First-principles data

## CsNaTcF6 [P-31c]
r²SCAN results
width of the fully spin-polarized energy window below the VBM: 2.74 eV
E_CBM(opposite spin) − E_CBM: 1.36 eV

## K₃GdCl₆ [P2₁/c, no. 14]
r2SCAN+rVV10 results
width of the fully spin-polarized energy window below the VBM: 0.07 eV
E_CBM(opposite spin) − E_CBM: 1.21 eV

## Rb₅Te₂Cl₂ [Cmce, no. 64]
r2SCAN+rVV10 results
width of the fully spin-polarized energy window below the VBM: 0.66 eV
E_CBM(opposite spin) − E_CBM: 1.08 eV

## Na₂EuMgSb₂ [Pmc2₁, no. 26]
r2SCAN+rVV10 results
width of the fully spin-polarized energy window below the VBM: 0.93 eV
E_CBM(opposite spin) − E_CBM: 0.20 eV